Simulation summary

Au₂MgZr₂ in P4/mbm / r2SCAN / wavelength of the dip in R(λ): 520 nm / reflectivity at the bottom of the spectral dip: 51 %
Cl₃NaTl in R3 / r²SCAN+rVV10 / density-of-states mass of conduction electrons: 7.7 mₑ / conduction band effective density of states Nc at 300 K: 5.3e+20 per cm³ / energy separation to the next conduction band: 2.89 eV / mh: 3.5 mₑ / hole density-of-states effective mass: 8.7 mₑ / hole effective density of states (Nv) at 300 K: 6.4e+20 per cm³
MnS in P6₃/mmc / HSE06 / theoretical band gap Eg: 2.20 eV
K₂S₂TeTi in Cmcm / r²SCAN+rVV10 / shear modulus μ: 15 GPa / Young modulus: 38 GPa
La3Co4Sn13 in Pm-3n / r2SCAN / Sn 5s electron count per atom (filled states): 1.5 / centre of gravity of the occupied Sn 5s states with respect to the Fermi energy: -7.21 eV / Sn 5p electron count per atom (filled states): 2.5 / centre of gravity of the occupied Sn 5p states with respect to the Fermi energy: -3.12 eV
AgInAl4Te8 in C2 / r²SCAN+rVV10 / max. principal κL (300 K, BTE, r2SCAN): 2.42 W/(m K)
At₄GeO₁₂ in P-1, astatine self-interstitial (Atᵢ) / r²SCAN with HSE06 band edges / charge-state transition level (5+/4+) referenced to the VBM: 1.16 eV / charge-state transition level (5+/4+) under the CBM: 2.15 eV
Be8GeSi2As2Se7 in Pmm2 / Boltzmann equation in r²SCAN / wave-like tunneling fraction of the lattice thermal conductivity at 300 K from the Boltzmann transport equation with r2SCAN: 0.37 % / anisotropy factor κ_lat(max)/κ_lat(min) at T = 300 K from the BTE with the r2SCAN meta-GGA: 2.12 / κ_lat along the lowest-conductivity axis (T = 300 K, BTE, r²SCAN): 29.38 W/(m K) / ⟨Γ/ω⟩ (phonon BTE, r2SCAN, 300 K): 0.28 % / mean phonon thermal conductivity at 300 K calculated with the r2SCAN functional: 50.9 W/(m K)
Ca₅MnSe₆ in C2/m / r²SCAN+rVV10 and HSE06 / optical permittivity ε_opt: 5.37 / vibrational part of the static dielectric constant: 8.37 / refractive index n: 2.32 / double refraction: 0.002 / sub-bandgap reflectance: 0.158 / electronic dipole polarizability: 42.1 Å³ per formula unit
amorphous Ta₀.₃₈Al₀.₃₆Ti₀.₂₆O₂.₀₁ / r²SCAN+rVV10 (remark: a learned potential made the glass) / glass-limit thermal conductivity at 300 K from Cahill's formula: 0.99 W/(m K) / glass-limit thermal conductivity from Cahill's formula for T ≫ ΘD: 1.1 W/(m K) / longitudinal speed of sound: 5.15 km s⁻¹ / transverse elastic wave velocity: 2.80 km s⁻¹
CsLaSn2O6 in P4/mmm / SevenNet-0 (machine-learned potential) / formation energy: -2.05 eV/atom
CuILa in P-3m1 / r²SCAN+rVV10 / electric field gradient Vzz at La: -9.99 ×10²¹ V/m² / asymmetry parameter of the electric field gradient at La: 0.00 / absolute value of the nuclear quadrupole coupling constant of lanthanum: 49.8 MHz / frequency of the uppermost La NQR line: 10.7 MHz / electric field gradient Vzz at Cu: 3.84 ×10²¹ V/m² / asymmetry parameter of the electric field gradient at Cu: 0.00
LiSbO2 in P4/nmm / rev-vdW-DF2 / lowest ω_opt(Γ) (< 0 if imaginary): -260.1 cm⁻¹ / absorption edge at α = 10 μm⁻¹: 1.005 eV / reflectance at 589 nm: 22.63 % / index of refraction at 589 nm: 2.699 / optical extinction coefficient at a wavelength of 589 nm: 0.520 / index of refraction at 193 nm: 1.490
GdPt2Ge2 in P4/nmm / r2SCAN / Fermi-level density of states g(EF) in the presence of SOC: 0.49 per eV per atom
Mg4Pt2PdAu in R-3m, (10-10) surface, 3.9 Å film / BEEF-vdW (remark: doubtful: it includes the strain energy of another functional's geometry) / γ_surf: 1.22 J m⁻²
Ca₂MoNbO₆ in C2/m, (100) surface, 2 O termination above NbMo and, on the other side, Ca₂O₂ termination above 2 O / r²SCAN+U / energy of filled surface states above the top of the valence band: 0.16 eV / tensile surface stress averaged over both faces and all in-plane directions: 0.9 N/m
HfZn2Ga2 in Cmcm / PBEsol (remark: without LO-TO splitting) / highest-frequency Γ mode without LO–TO splitting: 225 cm⁻¹
BiO₄Zr in P-1 / r²SCAN+SOC (remark: The undoped crystal's own electrons and holes change the coefficient by 10 μV/K or more up to 10¹⁸ per cm³ at 900 K, and the second set's often at heavier doping and lower temperature too. Those values hang on the gap, and on giving electrons and holes the same relaxation time. r2SCAN usually makes a gap too narrow. HSE06 gives these bands a gap of 2.26 eV) / intrinsic conductivity normalised by the relaxation time τ at 900 K: 0.0010 ×10¹⁸ per Ω m s
Br₂Cl₄HfK₂ in C2/m / r²SCAN+rVV10 / electric field gradient Vzz at K: 0.32 ×10²¹ V/m² / asymmetry parameter of the electric field gradient at K: 0.83 / absolute value of the nuclear quadrupole coupling constant of potassium: 0.467 MHz / frequency of the uppermost K NQR line: 0.259 MHz / electric field gradient Vzz at Hf: 9.77 ×10²¹ V/m² / asymmetry parameter of the electric field gradient at Hf: 0.19
AuMoN in P-3m1 / r2SCAN / net spin moment: 0.00 μB/atom
La₂O₂Te in I4/mmm, La 3d XPS peak, reference: fcc lanthanum, in space group 225 / r2SCAN / core-level shift in the initial-state approximation: -1.58 eV
CaCl₃FRb₂ in Immm / r²SCAN+rVV10 / mh* along a: 1.5 mₑ / effective hole mass parallel to b: 6.7 mₑ / effective mass of holes in the c direction: 12 mₑ
B2 CoZr / r²SCAN+SOC / magnetic polarization J (spin only): 0.35 T
P6322 Ni3N(0001) on P-3m1 SrMg2Sb2(0001) / r²SCAN+rVV10 with HSE06 band edges (remark: this method failed a lab check: a barrier's change between two metals on one substrate) / barrier height ΦBn: 0.36 eV / barrier height ΦBp: 0.94 eV
Mg₂Pt in I4/mcm, (110) surface, a half layer of Mg termination above Mg / r2SCAN / outward relaxation of surface Mg atoms relative to the slab center: -0.18 angstrom
alpha-CuNb₂O₆, at T = 300 K / r2SCAN / frequency at which the normalised accumulated lattice thermal conductivity for 100 nm crystallites reaches 50%: 76 cm⁻¹ / frequency at which the normalised accumulated lattice thermal conductivity for 100 nm crystallites reaches 90%: 259 cm⁻¹
AlCdCe₃S₇ in P6₃ / r2SCAN / elastic constant C11: 97.3 GPa / elastic constant C12: 30.7 GPa / elastic constant C13: 37.0 GPa / elastic constant C33: 46.3 GPa / elastic constant C44: 35.6 GPa
TiV₇ in R-3m / the RPA on formation and cohesion (on r²SCAN's orbitals) (remark: from hcp Ti) / formation energy in the random phase approximation: 0.10 eV/atom
Al₃AuHf₂ in R-3m, (11-23) surface / r2SCAN / γ_surf: 1.88 J m⁻²
LiNb8O14 in Pbam / r2SCAN / net spin moment: 0.04 μB/atom
BaBiLaNiO₆ in P1 / r²SCAN+U and HSE06 (remark: signs depend on the cell's orientation) / piezoelectric stress coefficient e21: 0.16 C/m2 / piezoelectric stress coefficient e22: 0.58 C/m2 / piezoelectric stress coefficient e23: 0.20 C/m2 / piezoelectric stress coefficient e24: -0.07 C/m2 / piezoelectric stress coefficient e25: 0.10 C/m2 / piezoelectric stress coefficient e26: -0.23 C/m2
InIrLi₂ in F-43m / r2SCAN / Im ε_inter at ħω = 3 eV: 7.3 / Im ε_inter at ħω = 5 eV: 3.0